First-principles data

When Sn substituting for Ni in ZrNi2Si2 (I4/mmm) (1 in 10) is calculated with DFT (PBEsol), the energy of substitution is 3.0 eV.
When a substitutional tin impurity at the germanium site in monoclinic Al4 Ge2 La3 (C2/m, No. 12) (1 of 6 replaced) is calculated with DFT (PBEsol), the energy of substitution is 0.3 eV.